Simulation summary

At the r²SCAN level, Zn2AuCaGe (I4mm) (remark: without LO-TO splitting) shows a highest phonon wavenumber at q = 0 (without LO–TO splitting) of 216 1/cm. At the r²SCAN level, NbPd4Al5 (P4/mmm) shows a niobium electric field gradient (Vzz) of 5.63 ×10²¹ V/m², a quadrupole asymmetry parameter for niobium of 0.00, a magnitude of the Nb quadrupole coupling constant of 43.6 MHz and a highest ν_NQR(Nb) of 7.27 MHz. According to r²SCAN, Al2Cu5 (Cccm) has an aluminum electric field gradient (Vzz) of -1.72 ×10²¹ V/m², a quadrupole asymmetry parameter for aluminum of 0.67, a magnitude of the Al quadrupole coupling constant of 6.10 MHz and a highest ν_NQR(Al) of 1.70 MHz. According to r2SCAN+rVV10, single-layer SnSe contacted by AuIn2 (111) has an energy per unit area to separate the interface into unrelaxed slabs of 0.672 J m⁻², an interlayer spacing at the contact of 2.64 Å, a contact work function of 4.21 eV and a change in E_vac after adding the 2D layer of -0.134 eV.